Computed values

At the GGA-PBEsol level, La2BiSbO4Te2 [Amm2] shows a unit cell volume (Z = 2) of 402.5 Å³.

According to PBE+D3(BJ), Pt1 Se4 Sn1 [#12] has a unit cell volume (Z = 2) of 275.3 Å³ and a volume per atom of 22.94 Å³.

At the GGA-PBEsol level, calcite-type GaBO3 [R-3c] shows a unit cell volume (hexagonal axes, Z = 6) of 258.6 Å³.

At the r2SCAN meta-GGA level, Co3 Ir1 P4 U2 [#115] shows a unit cell volume of 145.0 Å³ and a number of atoms in the cell of 10.

At the PET-OMat-S (machine-learned potential) level, HfSi3C2Ge2 [P3m1] shows a unit cell volume (8 atoms) of 121.2 Å³.

According to LAK, Al2 N1 P1 [#115] has a unit cell volume of 59.84 Å³, a number of atoms in the cell of 4 and a volume per atom of 14.96 Å³.

According to r2SCAN meta-GGA, Ac1 Fe1 Mn1 O6 Sr1 [#216] has a unit cell volume of 472.4 Å³, a number of atoms in the cell of 40 and a volume per atom of 11.81 Å³.

At the r2SCAN+rVV10 level, Ag1 Sc1 Sn1 [#46] shows a unit cell volume of 754.9 Å³, a number of formula units Z of 12 and a volume per atom of 20.97 Å³.

According to r2SCAN meta-GGA, C4 Ir1 Nd2 Ni1 [#25] has a unit cell volume of 111.1 Å³ and a number of formula units Z of 1.

At the r2SCAN meta-GGA level, Al2 Ca1 Pt1 Zn1 [#107] shows a unit cell volume of 190.5 Å³ and a number of formula units Z of 2.

According to r2SCAN meta-GGA, Al1 B3 Ga1 N5 [#160] has a unit cell volume (hexagonal axes, Z = 3) of 235.5 Å³ and a volume per atom of 7.850 Å³.

According to vdW-DF2, Au2SiSe2S [Cmc21] has a unit cell volume (Z = 4) of 687.5 Å³.